First-principles data

Fe2 O5 Sr3 (space group No. 71)
functional: derived from displacements and Berry phases for the dielectric response (r2SCAN+U)
mean frequency of the polar vibrations: 216 cm⁻¹